Simulation summary

At the HSE06 level, Tl3InCr2Cl9 [P-3m1] shows a theoretical energy band gap of 0.0 eV.

According to r2SCAN, Ge1 Hf3 N1 [#63] has a volumetric mass density of 12.82 g/cm3, a cohesive energy per atom of 6.77 eV/atom and a DOS(EF) of 0.404 per eV per atom.

According to r2SCAN+rVV10, Bi2 Ni1 [#225] has a volumetric mass density of 11.10 g/cm3, an energy relative to competing phases of 89 meV/atom, a cohesive energy per atom of 3.25 eV/atom and a DOS(EF) of 0.38 per eV per atom.

At the r2SCAN level, the (211) surface of Hf3P [P42/n] shows a workfunction of 3.9 eV.